DFT results

Calculations on NbCo4Ir (space group F-43m, #216) with r²SCAN + spin-orbit coupling yield an orbital moment per Nb atom (M ∥ a) of 0.004 μ_B, an orbital moment per Co atom (M ∥ a) of 0.055 μ_B and an orbital moment per Ir atom (M ∥ a) of 0.085 μ_B.